DFT results

We ran DFT-r2SCAN on the AuGa/InGaAs₂(001) contact and found that its interface energy per unit area is 0.59 J/m^2.

We ran r2SCAN+rVV10 with HSE06 band edges on GaAs(110) grown on Ba₃P₄(010) and found that its hole barrier from GaAs into Ba₃P₄ is -0.366 eV and its electron barrier from Ba₃P₄ into GaAs is -0.131 eV.

We ran r2SCAN+rVV10 on Ac1 La1 Se4 Y2 [P2/m, no. 10] and found that its average Bader volume per La atom is 24.6 Å³, its average Bader volume per Y atom is 16.0 Å³, its average Bader volume per Ac atom is 26.9 Å³ and its average Bader volume per Se atom is 32.1 Å³.

When ScAl4P5 [I-4] is calculated with DFT-HSE06, the calculated electronic band gap is 2.5 eV.